Calculated properties

formula	system	functional	E_vac − E_F [eV]
Ru2Si	film with its surfaces parallel to the (010) planes, about 8 Å thick, with Pd for the outermost Ru	r²SCAN	4.69